Calculated properties

According to r2SCAN+rVV10 with HSE06 band edges, iodine substituting for selenium (ISe) in CsAs₂Se₃ (Pnma) (Wyckoff site 4c, atomic coordinates 0.09, 0.25, 0.59) has a ZPL (h⁺ capture at q = 0) of 1.21 eV, a Franck–Condon relaxation energy on hole trapping by the 0 charge state of 0.40 eV, a mean phonon energy of the q → q + 1 hole-capture transition with q = 0 of 14 meV, a Huang–Rhys factor (lower bound) for hole capture in the 0 charge state of 29.5, a classical hole capture barrier from the configuration coordinate diagram (initial charge 0) of 0.41 eV and a luminescence peak if a centre of charge 0 captures a hole radiatively of 0.81 eV.

At the r2SCAN level, SrLi₂SiO₄ (P3₁21) shows a computed minimum vertical gap between the valence and conduction bands of 5.58 eV.

At the r2SCAN+rVV10 level, PbHgNaAs (F-43m) shows an E_form of -0.2 eV per atom.

At the r2SCAN+U level, CuNa₄PoO₆ (C2/c) shows a NN Cu–O separation of 1.99 Å, a NN Po–O separation of 2.00 Å and a NN Na–O separation of 2.24 Å.

According to r2SCAN, In₃Ag₃Y₂Ca (Amm2) has a spectral extent of optical hyperbolicity of 0.00 eV and an interband ε2 averaged over 800–2500 nm of 36.

According to r2SCAN+rVV10, AlF₃(11−20) covered by TiAl(101) (remark: this method failed a lab check: a work of adhesion's change between two substrates) has a work of interfacial separation per unit area of 0.800 J/m², a work of adhesion (lesser of the work of separation and twice the metal surface energy) of 0.804 J/m² and a Young's contact angle of 127 °.

At the r2SCAN level, Ir₄TiHf₃ (Imm2) shows a lowest zone-center optical phonon frequency (negative if imaginary) of 55.63 cm^-1.

According to HSE06 + spin-orbit coupling, electron carriers in MgZn₂As₂O₈ (P2₁/c) has a peak thermoelectric power factor per relaxation time at 600 K of 7.3 ×10¹⁰ W/(m K² s) and a peak thermoelectric power factor per relaxation time at 900 K of 13 ×10¹⁰ W/(m K² s).

At the LDA level, Ru₂Ge (P-62m) shows an E_form of 0.1 eV per atom.

At the r2SCAN+rVV10 level, Ag₂SbTeSe₂ (Cmc2₁) shows a mean atoms-in-molecules (AIM) charge on Ag of 0.29 e, a mean atoms-in-molecules (AIM) charge on Sb of 0.80 e, a mean atoms-in-molecules (AIM) charge on Te of -0.28 e and a mean atoms-in-molecules (AIM) charge on Se of -0.56 e.

According to r2SCAN with spin-orbit coupling, self-consistent, MnPo₂ (P-3m1) has a K (self-consistent r2SCAN+SOC) of 15.83 MJ/m³ and a MCA energy per magnetic atom calculated self-consistently with r²SCAN of 8.612 meV.

According to PBEsol, Li₂GeSiS₄ (Fmm2) (remark: doubtful) has an electron effective mass m* of 0.66 mₑ.